Q: What does r2SCAN+D3(BJ) give for C2Cl4N3As in No. 63?
A: The D_calc is 2.347 g/cc, the average distance from each atom to its closest neighbor is 1.604 angstrom, the cell parameter a is 7.140 angstrom, the b is 12.95 angstrom, the c-axis lattice parameter is 8.653 angstrom and the As-site bond length averaged over the 2 nearest neighbours is 1.778 angstrom.

Q: What does TPSS give for SnSeTe in No. 24?
A: The E_onset (α = 10 μm⁻¹) is 1.758 eV, the reflectance (589 nm) is 35.51 %, the RI at 589 nm is 3.234, the extinction coefficient κ (λ = 589 nm) is 1.460, the RI at 193 nm is 1.431 and the extinction coefficient κ (λ = 193 nm) is 1.769.

Q: What does HSE06 give for half-Heusler RhThSb?
A: The computed energy band gap is 1.2 eV.

Task: estimate the r2SCAN+rVV10 result for HgKAs in No. 194.
Answer: G 19.9 GPa, elastic modulus (E) 49.3 GPa, Poisson's coefficient ν 0.24, D_calc 6.01 g/cc, bulk modulus 25.4 GPa and A^U 1.3

Q: What does r2SCAN+rVV10 give for AlSe (aluminum monoselenide) in No. 194?
A: The formation energy per atom is -0.8 eV atom⁻¹.

Task: estimate the r²SCAN result for W2Ti in No. 69.
Answer: real permittivity ε′ at 633 nm -1.1 and ε2 at 633 nm 23

Task: estimate the DD-RSH-CAM result for Sb incorporated on the In sublattice in bixbyite indium sesquioxide (8a (0, 0, 0)) (remark: further charges may be stable).
Answer: (2+/+) charge transition level above the VBM 3.60 eV, (2+/+) charge transition level below the CBM 0.10 eV, (+/0) charge transition level above the VBM 3.67 eV and donor ionization energy (+/0) 0.03 eV

Q: What does r²SCAN give for Pt8Ba2P in No. 38 (remark: metallic, and in good metals electrons carry most of the heat)?
A: The Pugh's ductility index (B/G) is 2.58, the speed of sound (longitudinal) is 3.88 km s⁻¹, the transverse sound velocity is 1.96 km s⁻¹, the vm is 2.20 km s⁻¹, the TD is 243 K and the minimum lattice thermal conductivity is 0.60 W/mK.

Task: estimate the r2SCAN+rVV10 result for In4BaSe7 in No. 31.
Answer: Ba 5p orbital occupancy per atom 6.0, occupied Ba 5p band centre relative to the VBM -13.09 eV, In 5s orbital occupancy per atom 1.0, occupied In 5s band centre relative to the VBM -5.82 eV, In 5p orbital occupancy per atom 1.6 and Se 4p orbital occupancy per atom 4.6

Q: What does r²SCAN give for a HfCo2 contact to ZnO (0001)?
A: The γ_int is -2.57 J m-2.

Q: What does PBEsol give for NiRuGe in No. 129?
A: The single-crystal elastic constant C44 is 37.42 GPa, the highest spin magnetic moment among all atomic sites is 0.476 Bohr magnetons, the directionally averaged bare plasma frequency is 3.405 eV, the in-plane Drude plasma frequency is 3.629 eV, the free-carrier plasma energy in the c direction is 2.907 eV and the directionally averaged resistivity–mean free path product is 10.60 10⁻¹⁶ Ω m².

Q: What does r2SCAN+rVV10 give for fluorite CaF2 (111) deposited on tetragonal Bi2O2Se (101)?
A: The interfacial work of separation is 0.249 J m-2, the shortest nearest-neighbor distance across the interface is 2.71 angstrom and the interface dipole barrier is -0.120 eV.